DFT results

Formula & Space group & Theory & Result \\
\hline
BeCd$_2$ZnTe$_4$ & R3m & BEEF-vdW & volume of the conventional unit cell (hexagonal axes, 24 atoms) 760.9 Å³ \\
Ra$_3$SnO$_4$(O$_2$) & Cmmm & HSE06 & volume of the conventional unit cell (Z = 2) 354.8 Å³ \\